First-principles data

Compound  Space group  Method  Electron-phonon coupling λ in r2SCAN, with any correction for spin-orbit coupling
intermetallic SmPd2Ga3  P6/mmm  linear response in r2SCAN  0.54